Crystal & Symmetry & Theory & Remark & Result \\
\hline
amorphous Hf37Al36Zr27 oxide & - & r2SCAN+rVV10 & a learned potential made the glass & ρ 6.492 g/cc; elastic modulus (E) 144.823 GPa; cation coordination number (mean) 5.863; bond length (mean) 2.031 Å; per-atom formation energy -3.537 eV atom⁻¹ \\
Mg14HfZn & P-6m2 & r²SCAN & - & cell volume per atom 22 A^3/atom \\
Sc₃Ni₈Cu & R3m, No. 160 & r²SCAN & - & average atomic basin volume of scandium from Bader analysis 10.4 Å^3; average atomic basin volume of nickel from Bader analysis 13.6 Å^3; average atomic basin volume of copper from Bader analysis 13.9 Å^3 \\
CaBe2Ge2-type UCo₂P₂ & - & r²SCAN & - & frequency of the highest phonon mode 400 cm-1; average phonon frequency 234 cm-1; θ_D (from mean phonon frequency) 450 K; maximum phonon gap width Δω_max 13 cm-1; energy of zero-point lattice vibrations 43.6 meV atom⁻¹; isochoric specific heat capacity (298 K) 0.264 J/g·K \\
SrY₈ & Fmmm, No. 69 & r²SCAN & - & K_0 35 GPa \\
LaPt₃As & P4/nmm, No. 129 & r²SCAN & - & ε″ (interband, 3 eV) 11; ε″ (interband, 5 eV) 7.7 \\
GaGeSe & R-3m & r2SCAN+rVV10 & - & frequency of the highest phonon mode 308 cm-1; average phonon frequency 172 cm-1; θ_D (from mean phonon frequency) 330 K; maximum phonon gap width Δω_max 12 cm-1; energy of zero-point lattice vibrations 32.0 meV atom⁻¹; isochoric specific heat capacity (298 K) 0.316 J/g·K \\
HoRhIn₅ & P4/mmm, No. 123 & r²SCAN & - & ω_p 5.0 eV; square root of the mean-square Fermi velocity 0.83 ×10⁶ m/s; Fermi-level density of states g(E_F) summed over spin 0.31 per eV per atom; λ 0.30; electron–phonon transport coupling constant λ_tr 0.30; median phonon energy weighted by α_tr²F(ω)/ω 11 meV \\